First-principles data

| compound | symmetry | method | remark | net moment [μB/formula unit] |
|---|---|---|---|---|
| Sn2SbTe | P4/mmm | rev-vdW-DF2 | - | 0.00 |
| Ba2NiSbO6 | R-3m | DFT (r2SCAN) | - | 0.00 |
| NaMg4P3 | R-3m | r²SCAN+rVV10 | - | 0.00 |
| TlIn8Pb2 | I4/mmm | DFT (r2SCAN) | - | 0.00 |
| ZnMoO4 | I-4 | r²SCAN+U | - | 0.00 |
| chromium nitride (CrN) | I4/mmm | r²SCAN+SOC | - | 0.00 |
| Y3CoZn2 | P4/mmm | AM05 | - | 0.34 |
| Li4SeBr2 | Amm2 | r²SCAN+D4 | - | 0.00 |
| Na2MgF4 | Pbam | r²SCAN+rVV10 | - | 0.00 |
| Ho3Cu3AlSi2 | Cmc21 | DFT (r2SCAN) | 4f moments left out | 0.00 |
| VAgGa | P4/nmm | DFT (r2SCAN) | - | 0.00 |
| Co3InSn2 | P4mm | DFT (LDA) | another spin order may be lower | 3.51 |
| LiHfZrIr2CuSn2 | R3m | r²SCAN+rVV10 | - | 0.00 |
| Rb2Pt4AgTl3 | P-4m2 | DFT (r2SCAN) | - | 0.00 |
| Ba2SrSi4 | P42/mnm | DFT (r2SCAN) | - | 0.00 |
| LaVO3 | Imma | WC | - | 0.00 |
| Li2Ag8Pb5Mg5S20 | I-4 | r²SCAN+rVV10 | - | 0.00 |
| RbTlMg2F6 | Fm-3m | DFT (r2SCAN) | - | 0.00 |
| Rb2TlPbF6 | C2 | DFT (r2SCAN) | - | 0.00 |
| Ta2Ni3P | P63/mmc | DFT (r2SCAN) | - | 2.68 |
| NiBe3 | Fm-3m | DFT (r2SCAN) | - | 0.00 |
| Tl2Ge2Se5 | C2/c | r²SCAN+rVV10 | - | 0.00 |
| Gd2Cu3P4 | Ibam | PBE+U | - | 0.00 |
| Li2CaAl4Te8 | P-4 | DFT (r2SCAN) | - | 0.00 |
| Zr2Co2Ag | C2/m | SOGGA | - | 0.00 |
| lithium chromate (Li2CrO4) | I-42m | DFT-PBE | - | 0.00 |
| SrFe2S4 | I422 | DFT (r2SCAN) | - | 0.00 |
| Na4Ti11O24 | Cmcm | DFT (r2SCAN) | - | 0.00 |
| KLa2MnO5 | Immm | optB86b-vdW | another spin order may be lower | 4.00 |
| SrMn2Ge2O8 | P1 | PBE+U | another spin order may be lower | 8.00 |
| cubic cesium antimonide | Fm-3m | r²SCAN+rVV10 | - | 0.00 |
| LiBeP | P63mc | DFT-PBEsol | - | 0.00 |